{"formula": "Na2OsCl6", "sg": "P21/c", "xc": "DFT (r2SCAN)", "magnetic moment [μB per formula unit]": 0.00}
{"formula": "Cs2KBP2", "sg": "R-3m", "xc": "r²SCAN+rVV10", "net moment per formula unit [μB]": 0.00}
{"formula": "KU2N2Te2", "sg": "I4/mmm", "xc": "DFT (r2SCAN)", "total spin moment [μB/formula unit]": 3.00}
{"formula": "Co2Pd", "sg": "P-3m1", "xc": "DFT-PBEsol", "net moment per formula unit [μB]": 3.72}
{"formula": "Sm3Ni5Zn", "sg": "P-3m1", "xc": "DFT-PBE", "remark": "4f moments left out", "magnetic moment per formula unit [μB]": 0.00}
{"formula": "L10 NiFe", "sg": "P4/mmm", "xc": "hybrid DFT (HSE06)", "M_tot per f.u. [μ_B]": 3.61}
{"formula": "KRa2Nb3O10", "sg": "Pm", "xc": "hybrid DFT (HSE06)", "net magnetic moment [μB/formula unit]": 0.00}
{"formula": "potassium trichloride", "sg": "Pnma", "xc": "r²SCAN+rVV10", "total spin moment [μB/formula unit]": 0.00}
{"formula": "ZrIr", "sg": "Pmma", "xc": "DFT (r2SCAN)", "total magnetic moment per formula unit [μB]": 0.00}
{"formula": "Tl2ReCl6", "sg": "Fm-3m", "xc": "hybrid DFT (HSE06)", "remark": "not the ground state", "total spin moment [μB/formula unit]": 3.00}
{"formula": "Th4(B12O20)(PO4)4", "sg": "P-1", "xc": "DFT (r2SCAN)", "total magnetic moment [μB per formula unit]": 0.00}
{"formula": "Ba3YZr2O9", "sg": "P-3m1", "xc": "DFT (r2SCAN)", "magnetic moment per formula unit [μB]": 1.00}